crystal  space group  functional  width of hyperbolic range [eV]  mean interband ε2 from 800 to 2500 nm
tetragonal Bi2In3Mg  I41/amd  r2SCAN+rVV10  0.00  67